Computed values

Formula, Symmetry, System, Method, Remark, Result
Li₂B₆O₉F₂, #9, -, DFT-r2SCAN, -, shear modulus of elasticity 19.8 GPa; elastic modulus 50.9 GPa; Poisson ratio 0.29; density 2.22 g/cm3; K 31.8 GPa; Ranganathan–Ostoja-Starzewski anisotropy index 2.7
SnSe(100) [Pnma] covered by monoclinic B₄C(010), -, -, r²SCAN+rVV10 with HSE06 band edges, -, valence band offset Ev(B₄C) − Ev(SnSe) -0.91 eV; conduction band offset Ec(B₄C) − Ec(SnSe) 1.89 eV
Ru₂GaAl, #123, -, DFT-r2SCAN, -, plasma frequency 7.23 eV; root mean square (RMS) electron velocity on the Fermi surface 5.65 ×10⁵ m/s; ρλ 6.01 ×10⁻¹⁶ Ω m²; plasma frequency along the direction where it is lowest 7.02 eV; largest principal plasma frequency 7.33 eV; ρλ product along the best axis 5.98 ×10⁻¹⁶ Ω m²
KNdS₂, #166, N-on-S substitution, r²SCAN+rVV10 with HSE06 band edges, further charges may be stable, "zero-phonon energy for electron capture at a centre of charge 0 2.19 eV; relaxation energy E_rel (electron capture, initial charge 0) 0.58 eV; average vibrational quantum for electron capture by a centre of charge 0 27 meV; lower bound on the Huang–Rhys factor S for electron capture in charge state 0 21.1; configuration-coordinate crossing-point barrier for electron capture by the 0 charge state 1.12 eV; vertical emission energy for radiative electron capture by the 0 state 1.61 eV"
L12 PtCo₃, -, -, r²SCAN+SOC, -, average DOS within approximately ±0.2 eV of the Fermi level 0.807 states/eV per atom; largest atomic spin magnetic moment 2.037 μB; max. abs. orbital moment on a single atom 0.073 μB
antiperovskite Mn₃InN, #221, -, DFT-r2SCAN, -, shear modulus of elasticity 63 GPa; elastic modulus 156 GPa
CeAg₃F₇, #8, -, DFT-r2SCAN, -, c-axis hole effective mass 5.9 m0; effective hole mass parallel to b 12 m0
ScSe, #194, -, DFT-r2SCAN, -, L* 66; a* value 8; CIE b* 41; CIELAB chroma C* 42
Mg₂PtO₄, #74, -, DFT-PBEsol, -, average volume per atom 11.1 Å3/atom
MnGa2Te3S, P1, -, r²SCAN+rVV10 and PBEsol+U, -, highest infrared-active longitudinal optical mode frequency 333 cm⁻¹
Pa-3 MgSe2(100) on P-4m2 InGaSb2(001) [zincblende (100)], -, -, r²SCAN+rVV10, -, W_sep 0.64 J m-2; minimum atom–atom distance between film and substrate 2.58 Å; dipole potential step across the interface 0.12 eV
LiCd₇, #225, -, DFT-r2SCAN, -, incompressibility 48 GPa
SrMn₂P₂, #139, at 300 K, DFT-r2SCAN, -, lattice thermal conductivity κL of an individual 100 nm crystallite along the a axis 4.9 W/(m K); κL ∥ b (within one 100 nm grain) 4.9 W/(m K); intragrain lattice thermal conductivity along c for a grain size of 100 nm 2.0 W/(m K)
Zr₉Mo₄O₃, #194, -, "PBEsol+DMFT at 600 K with a fixed double counting, paramagnetic", -, DMFT gap in the paramagnetic phase 0.0 eV; DMFT quasiparticle mass enhancement m*/mb 1.03; DMFT-calculated electronic heat capacity coefficient per f.u. 25.2 mJ/(mol K²); equal-time local moment from DMFT 1.78 μB; long-time μ_loc (DMFT) 0.11 μB
Ca₂PdSn, #38, -, DFT-r2SCAN, -, calculated fundamental gap including spin–orbit effects 0.00 eV
LiFeBr2I2, C2, "+1.5% biaxial strain in the (001) plane, other dimensions held", rSCAN, -, largest atomic spin magnetic moment 3.718 μB